SbTeI (P2_1/c) was studied in PBE+D3(BJ), where its unit-cell volume (12 atoms) equals 434.5 Å³. Within MACE-MPA-0 (machine-learned potential), Cu3In2Sn3 (R-3m) is found to have a unit-cell volume (hexagonal axes, 24 atoms) of 517.2 Å³. Within PET-OMat-S (machine-learned potential), Pd6Al5 (Immm) is found to have a unit-cell volume of 334.7 Å³, a number of formula units Z of 2 and a volume per atom of 15.22 Å³. CSe2 (Pbcn) was studied in DFT-LDA, where its unit-cell volume (12 atoms) equals 304.4 Å³ and its volume per atom equals 25.37 Å³.